## Al₃Ga₇ (P-1)
r²SCAN results
bulk modulus: 64 GPa

## C11H12N2O3S (P-1)
r2SCAN+rVV10 results
nearest neighbours (C–S): 1.69 Å

## Rb2TaTe3 (P-1)
r2SCAN+rVV10 results
field gradient Vzz (Ta): -23.4 ×10²¹ V/m²
field gradient's asymmetry (Ta): 0.57
quadrupole coupling size (Ta): 1797 MHz
highest NQR line (Ta): 372 MHz

## Mo₄ZrHf (F-43m), at the lattice parameters of HfZrCo₄
r²SCAN results
lowest optical phonon at the zone centre (negative if imaginary): 162.4 cm⁻¹